Simulation summary

## ordered Fr2KI1.5Cl1.5 (space group P-3m1)
hybrid DFT (HSE06) results
volume of the conventional unit cell: 580.3 Å³
number of atoms in the cell: 12